Computed values

crystal & symmetry & theory & remark & net moment [μB/formula unit] \\
\hline
Li2InPb & Fm-3m & DFT-PBEsol & - & 0.00 \\
manganese ditelluride & No. 205 & DFT-HSE06 & other calculations of this phase find no net moment & 1.02 \\
B1 La2 Rh6 & No. 225 & DFT-r2SCAN & - & 0.00 \\
Be2 Mo1 N4 Zn1 & No. 111 & r2SCANh & - & 0.00 \\
Cs1 Mn1 Na1 S3 & No. 63 & r2SCAN+rVV10 & - & 3.0 \\
PdSbTe & P213 & r2SCAN+rVV10 & - & 0.00 \\
C2 Ga2 Ta1 V3 & No. 156 & DFT-r2SCAN & the magnetic order is undecided & 0.26 \\
As1 O4 Pb1 Rb1 & No. 11 & DFT-r2SCAN & - & 0.00 \\